First-principles data

Crystal  Symmetry  Case  Functional  Remark  Result
Sn2CaGeTe4  P2/m  -  r2SCAN+rVV10  -  bulk modulus K 47 GPa
Y-Au-Bi compound Y5Au2Bi  I4/mcm  -  r2SCAN meta-GGA  -  maximum ρλ over the transport axes 32.0 ×10⁻¹⁶ Ω m²
Nb-Cu compound Nb2Cu  I4/mcm  (101)-oriented surface, film thickness 13.3 Å  r2SCAN+SOC  -  average DOS within approximately ±0.2 eV of the Fermi level 1.073 states/eV per atom
film of Fm-3m TiC(100) on I-42d CuPN2(101)  -  -  r2SCAN+rVV10  this method failed a lab check: work of separation  W_sep 2.46 J/m2